BeZn₃Te₄ (P-43m), antisite Zn on the Be sublattice, in the growth regime where the defect forms most readily by r²SCAN+rVV10 with HSE06 band edges -> defect formation energy at the valence band maximum (q = 0) -0.08 eV
TiBa₂S₄ (Pnma), Nb at the Ti position, in the growth regime where the defect forms most readily by r²SCAN+rVV10 with HSE06 band edges (remark: further charges may be stable) -> defect formation energy at the valence band maximum (q = +1) -1.25 eV, defect formation energy at the valence band maximum (q = 0) 0.98 eV, defect formation energy at the valence band maximum (q = -1) 3.97 eV
La₂SrO₄ (Fd-3m), Mg at the La position, in the growth regime where the defect forms most readily by r²SCAN with HSE06 band edges (remark: further charges may be stable) -> defect formation energy at the valence band maximum (q = +1) 1.82 eV, defect formation energy at the valence band maximum (q = 0) 2.50 eV, defect formation energy at the valence band maximum (q = -1) 3.65 eV
KNbS2 (P63/mmc), P on S's site, in the growth that favours it most by r²SCAN with HSE06 band edges -> defect formation energy at the valence band maximum (q = 0) 1.86 eV, defect formation energy at the valence band maximum (q = -1) 1.92 eV